DFT results

IrCu2Zn8 [Immm]
functional: r²SCAN
imaginary dielectric function ε2 (interband only) at 3 eV: 14
imaginary dielectric function ε2 (interband only) at 5 eV: 7.1

bixbyite In2O3, Si_i migration, net charge +4
functional: RPA+ on HSE06's orbitals
remark: this method missed its lab check
migration energy barrier for 3D percolation: 2.41 eV

Mg3(BO3)2 [Pnnm], at 600 K
functional: r²SCAN
frequency at 50% cumulative lattice thermal conductivity for 100 nm grains: 146 cm^-1
frequency at 90% cumulative lattice thermal conductivity for 100 nm grains: 305 cm^-1

amorphous As48Si8Se26Te18
functional: r2SCAN+rVV10
remark: a learned potential made the glass
density d: 4.59 g cm⁻³

non-crystalline Te33.33O66.67 (at.%), point defect O_i
functional: HSE06
remark: this method missed its lab check; a learned potential made the glass; only 2 of 6 sites gave a value
site-to-site standard deviation of the vertical transition level (-2 → -1) relative to the valence band maximum: 0.02 eV

NaBa4Al2B8O18Br3 [P42nm]
functional: r²SCAN
ρ_calc: 4.01 g cm⁻³
energy relative to competing phases: -14 meV atom⁻¹
cohesion energy: 6.23 eV per atom

CaLaPd4Ge2 [P-6m2]
functional: r²SCAN
C_abs/V of a small sphere in water (400–700 nm): 27 μm²/μm³
C_abs/V of a small sphere in water (700–1350 nm): 6.5 μm²/μm³

Mg6CdZnO8 [P4/mmm], 300 K
functional: r²SCAN
frequency at 50% cumulative lattice thermal conductivity for 100 nm grains: 123 cm^-1
frequency at 90% cumulative lattice thermal conductivity for 100 nm grains: 350 cm^-1